{"formula": "Mo2Se2Te4W", "sg": "P3m1, no. 156", "xc": "r²SCAN+rVV10", "unit cell volume [Å³]": 222.3, "number of formula units Z": 1}
{"formula": "InSiS3", "sg": "P-31m", "xc": "r²SCAN+rVV10", "volume of the conventional unit cell (Z = 2) [Å³]": 218.5, "volume per atom [Å³]": 21.85}
{"formula": "Lu6WO12", "sg": "R-3", "xc": "r2SCAN", "unit cell volume (hexagonal axes, 57 atoms) [Å³]": 727.9}
{"formula": "RbNbSe2", "sg": "Pnma", "xc": "r²SCAN+rVV10", "unit cell volume (Z = 4) [Å³]": 450.4}
{"formula": "L12 Fe3Ga", "sg": "Pm-3m, no. 221", "xc": "OFR2", "conventional cell volume [Å³]": 46.86, "number of formula units Z": 1, "volume per atom [Å³]": 11.72}
{"formula": "SnBrF", "sg": "Pnma", "xc": "r²SCAN+rVV10", "unit-cell volume (Z = 4) [Å³]": 276.4}
{"formula": "LBO (LiB3O5)", "sg": "Pna21", "xc": "r2SCAN", "cell volume [Å³]": 319.7, "number of atoms in the cell": 36}
{"formula": "Cr4V5Zn", "sg": "P4/mmm, no. 123", "xc": "MACE-MPA-0 (machine-learned potential)", "cell volume (Z = 1) [Å³]": 128.3}
{"formula": "ZrSn2S5Se", "sg": "Cm", "xc": "rVV10", "unit cell volume [Å³]": 437.5, "number of atoms in the cell": 18, "volume per atom [Å³]": 24.31}
{"formula": "MoNTi", "sg": "P21/c, no. 14", "xc": "PET-OMAD-S (machine-learned potential)", "unit-cell volume [Å³]": 142.5, "number of atoms in the cell": 12}
{"formula": "MnSiZr", "sg": "P4/nmm, no. 129", "xc": "r2SCAN", "unit cell volume [Å³]": 97.50, "number of formula units Z": 2}
{"formula": "GeSiSn2", "sg": "R3m, no. 160", "xc": "PBEsol", "cell volume V (hexagonal axes) [Å³]": 332.1, "number of formula units Z": 3}
{"formula": "Ag2CdGeS2Te2", "sg": "C2, no. 5", "xc": "r²SCAN+rVV10", "unit cell volume [Å³]": 425.1, "number of formula units Z": 2, "volume per atom [Å³]": 26.57}
{"formula": "Al2CdGeO6", "sg": "P-3m1, no. 164", "xc": "rev-vdW-DF2", "conventional cell volume (Z = 1) [Å³]": 113.3}
{"formula": "MoNb2O8", "sg": "Cmm2, no. 35", "xc": "PBEsol", "unit cell volume (22 atoms) [Å³]": 305.5, "volume per atom [Å³]": 13.89}
{"formula": "Cs4Cl3Br", "sg": "Pmmm", "xc": "PBE", "volume of the unit cell [Å³]": 306.9, "number of formula units Z": 1, "volume per atom [Å³]": 38.36}